When HfWSi in Pnma is calculated with Eliashberg theory (on r2SCAN's linear response, with PBEsol's spin-orbit correction), the r2SCAN electronic specific heat coefficient γ, including any spin-orbit correction is 2.99 mJ/(mol K²), the anisotropic Eliashberg Tc (r2SCAN, with any spin-orbit correction) is 0.0 K, the electron-phonon coupling constant λ is 0.29, the isotropic Eliashberg Tc (r2SCAN, SOC-corrected where applicable) is 0.0 K, the λ⟨ω²⟩ (r2SCAN, with any SOC correction) is 156 meV² and the logarithmic average phonon frequency ω_log is 18.4 meV.
We ran r2SCAN with the coupling to phonons on ZrMo2Al4 in I4/mmm and found that its r2SCAN electronic specific heat coefficient γ, including any spin-orbit correction is 9.03 mJ/(mol K²).
We ran Eliashberg theory (on r2SCAN's linear response, with PBEsol's spin-orbit correction) on ThAuSi (thorium gold silicide) in P-6m2, #187 and found that its r2SCAN electronic specific heat coefficient γ, including any spin-orbit correction is 8.52 mJ/(mol K²), its anisotropic Eliashberg Tc (r2SCAN, with any spin-orbit correction) is 4.3 K, its electron-phonon coupling constant λ is 0.91, its isotropic Eliashberg Tc (r2SCAN, SOC-corrected where applicable) is 4.1 K, its relative width of the superconducting gap distribution on the Fermi surface in r2SCAN, with any spin-orbit coupling correction is 50 % and its r2SCAN London penetration depth λL in the clean limit, including any SOC correction is 78 nm.
We ran r2SCAN with the coupling to phonons on Sr2Mg5Ag5 in Pmmm and found that its r2SCAN electronic specific heat coefficient γ, including any spin-orbit correction is 17.19 mJ/(mol K²).